First-principles data

According to r2SCAN+rVV10, cubic Nb3Sn(110) deposited on antiperovskite Ti3InN(110) has a work of interfacial separation of 4.84 J/m^2, a shortest interfacial contact distance of 2.64 Å and a contact potential of 0.268 eV.
At the DFT-r2SCAN level, CaIn2Sn6 in C2/m shows a N(EF) with SOC of 0.44 per eV per atom.
According to DFT-r2SCAN, the (110) surface of Sr in Fm-3m (ending in half a plane of Sr over Sr) has a directionally averaged tensile surface stress of 0.2 N/m.
According to r2SCAN+rVV10, CuMnIn2Te4 in #121 has a density of states at the Fermi level of 0.41 per eV per atom.
According to r2SCAN+rVV10, C14H30N2O14 in #2 has a B/G ratio of 2.74, a vl of 4.45 km s⁻¹, a sound velocity vT (shear mode) of 2.20 km s⁻¹, an average sound velocity of 2.47 km s⁻¹, a θ_Debye of 371 K and a lower limit of lattice thermal conductivity of 1.3 W m⁻¹ K⁻¹.
According to DFT-r2SCAN, A15 iron has a real part of the relative permittivity at 633 nm of 1.4 and an imaginary part of the dielectric function at 633 nm of 26.
At the DFT-HSE06 level, a nitrogen–vacancy defect pair (N_O–V_O) in θ-alumina (remark: shallow levels aren't counted) shows a q_max (most positive stable charge) of 3 e and a lowest stable charge state of -1 e.
According to r2SCAN+U+rVV10, Cs2LiTiCl6 in #71 has a total magnetic moment per atom of 0.1 μ_B/atom.
According to DFT-r2SCAN, Sc2ZrC2 in #166 has a R at λ = 450 nm of 38 %, a R at λ = 550 nm of 34 %, a R at λ = 633 nm of 36 % and a R at λ = 650 nm of 37 %.
At the r2SCAN+rVV10 with HSE06 band edges level, a sodium monovacancy (V_Na) in K3Na2SnP3 in #64 (site 8d at 0.08 0 0) (remark: further charges may be stable) shows a trap level Et − Ev (0/-1) of 0.60 eV and a trap depth Ec − Et (0/-1) of 1.23 eV.
According to HSE06+SOC, Au2SbS2 in #12 has an undoped electrical conductivity over relaxation time along the best-conducting direction at 600 K of 0.00027 ×10¹⁸ per Ω m s, an undoped electrical conductivity over relaxation time along the best-conducting direction at 900 K of 0.024 ×10¹⁸ per Ω m s, an undoped electrical conductivity over relaxation time along the second principal axis at 600 K of 6.8e-05 ×10¹⁸ per Ω m s, an undoped electrical conductivity over relaxation time along the second principal axis at 900 K of 0.0058 ×10¹⁸ per Ω m s, a σ3/τ (undoped, 600 K) of 1.8e-05 ×10¹⁸ per Ω m s and a σ3/τ (undoped, 900 K) of 0.0012 ×10¹⁸ per Ω m s.
According to DFT-r2SCAN, Pt2Au in #194 has a volume of 16 Å³/atom.